{"formula": "W2CrFe3", "sg": "#166", "xc": "r²SCAN", "density [g/cc]": 12.9}
{"formula": "In3BP3Sb", "sg": "#156", "xc": "r²SCAN", "density [g/cc]": 4.867, "mean nearest-neighbour (NN) spacing [Å]": 2.443, "unit-cell parameter a [Å]": 4.051, "length of lattice vector c [Å]": 13.68, "mean distance d_avg of the 4 nearest atoms from the In site [Å]": 2.573}
{"formula": "Zn2Al2PN5", "sg": "Cc", "xc": "r2SCAN+rVV10", "density [g/cc]": 4.60, "signed distance to the hull of all other phases (positive above) [meV atom⁻¹]": 13, "cohesive energy (E_coh) [eV per atom]": 4.86}
{"formula": "a-In–Ge–Te (5 at.% In, 34 at.% Ge and 61 at.% Te)", "xc": "r2SCAN+rVV10", "remark": "a learned potential made the glass", "density [g/cc]": 5.535, "elastic modulus (E) [GPa]": 25.808, "average number of nearest neighbors per atom": 2.854, "mean bond length ⟨d⟩ [Å]": 2.737, "ΔEf [eV per atom]": 0.007}
{"formula": "amorphous Ge44Te29Se27", "xc": "r2SCAN+rVV10", "remark": "a learned potential made the glass", "density [g/cc]": 5.117, "elastic modulus (E) [GPa]": 26.405, "average number of nearest neighbors per atom": 2.883, "mean bond length ⟨d⟩ [Å]": 2.597, "ΔEf [eV per atom]": -0.043}
{"formula": "Sr2La2Bi3", "sg": "R-3m", "xc": "r2SCAN+rVV10", "density [g/cc]": 6.25, "signed distance to the hull of all other phases (positive above) [meV atom⁻¹]": 124, "cohesive energy (E_coh) [eV per atom]": 3.91, "N(EF) [per eV per atom]": 0.05}
{"formula": "FeGeSbO6", "sg": "#102", "xc": "r2SCAN+U", "density [g/cc]": 6.10, "signed distance to the hull of all other phases (positive above) [meV atom⁻¹]": 8}
{"formula": "Cs2Rb6K6Si4Te3F24", "sg": "#166", "xc": "r²SCAN", "density [g/cc]": 3.19, "signed distance to the hull of all other phases (positive above) [meV atom⁻¹]": 11, "cohesive energy (E_coh) [eV per atom]": 4.25}
{"formula": "MgZn7Pd2O10", "sg": "#115", "xc": "r²SCAN", "density [g/cc]": 5.93, "signed distance to the hull of all other phases (positive above) [meV atom⁻¹]": 43, "cohesive energy (E_coh) [eV per atom]": 3.95}
{"formula": "LiFe3Pt2O9", "sg": "#193", "xc": "r2SCAN+U", "density [g/cc]": 7.24, "signed distance to the hull of all other phases (positive above) [meV atom⁻¹]": 55}
{"formula": "Y7ScCr8Te8O48", "sg": "P-1", "xc": "r2SCAN+U", "density [g/cc]": 5.46, "signed distance to the hull of all other phases (positive above) [meV atom⁻¹]": 6}
{"formula": "Sn2AsTe", "sg": "#10", "xc": "r2SCAN+rVV10", "density [g/cc]": 6.37, "signed distance to the hull of all other phases (positive above) [meV atom⁻¹]": 64, "cohesive energy (E_coh) [eV per atom]": 3.25, "N(EF) [per eV per atom]": 0.34}